compound	space group	theory	remark	result
SrSnVF6	P-31c	r2SCAN+U	-	Curie temperature 0.57 K; mean field temperature 0.68 K; Curie Weiss temperature 0.68 K; magnon bandwidth 0.22 meV; spin wave stiffness 1.2 meV Å²; exchange stiffness 0.01 pJ/m
HgTi2I6	C2/m	r2SCAN+U+rVV10	-	Curie temperature 9.1 K; mean field temperature 32 K; Curie Weiss temperature 32 K; magnon bandwidth 29 meV
Sr2CoMnO6	I4/mmm	r²SCAN	-	Curie temperature 347 K; mean field temperature 526 K; Curie Weiss temperature 508 K; magnon bandwidth 161 meV
Sr2ZnReO6	I4/m	r²SCAN	-	Curie temperature 127 K; mean field temperature 165 K; Curie Weiss temperature 165 K; magnon bandwidth 168 meV
FeOs2O8	P-3	r²SCAN	-	Curie temperature 603 K; mean field temperature 983 K; Curie Weiss temperature 983 K; magnon bandwidth 368 meV
Cu3Mo2O8(OH)2	P2_1/c	r2SCAN+U	-	Curie temperature 4.8 K; mean field temperature 7.3 K; Curie Weiss temperature 0.057 K; magnon bandwidth 7.1 meV; spin wave stiffness 34 meV Å²; exchange stiffness 0.06 pJ/m
brownmillerite Sr2Fe2O5	Pbcm	r²SCAN	-	Curie temperature 665 K; mean field temperature 1020 K; Curie Weiss temperature -1020 K; magnon bandwidth 128 meV
TlMnTeO6	P312	r²SCAN	-	Curie temperature 58 K; mean field temperature 69 K; Curie Weiss temperature 69 K; magnon bandwidth 23 meV
NaLi2CrF6	R3	r2SCAN+U	-	Curie temperature 0.47 K; mean field temperature 0.59 K; Curie Weiss temperature 0.59 K; magnon bandwidth 0.14 meV; spin wave stiffness 0.49 meV Å²; exchange stiffness 0.01 pJ/m
CrRu3	P6_3/mmc	r²SCAN	-	Curie temperature 1150 K; mean field temperature 1340 K; Curie Weiss temperature 1340 K; magnon bandwidth 401 meV
V5CrMn4	P4/mmm	r²SCAN	may be wrong, to judge by measurements	Curie temperature 2540 K; mean field temperature 3630 K; Curie Weiss temperature -7610 K; magnon bandwidth 959 meV
Yb2CoH5	I4mm	r²SCAN	-	Curie temperature 40 K; mean field temperature 47 K; Curie Weiss temperature 47 K; magnon bandwidth 105 meV